Simulation summary

[r2SCAN with HSE06 band edges] Cs2HfF6 [P-3m1, trigonal], Al substituting for Hf (remark: further charges may be stable): zero phonon line (electron capture at charge 0) = 5.68 eV, relaxation energy (electron capture at charge 0) = 2.52 eV, mean phonon energy (electron capture at charge 0) = 55 meV, lower bound on the Huang Rhys factor (electron capture at charge 0) = 45.5, classical barrier to nonradiative capture (electron capture at charge 0) = 0.99 eV, emission peak if radiative (electron capture at charge 0) = 3.16 eV
[r2SCAN meta-GGA] MgAuZn4 [Cmcm, orthorhombic]: width of hyperbolic range = 0.00 eV, mean interband ε2 from 800 to 2500 nm = 60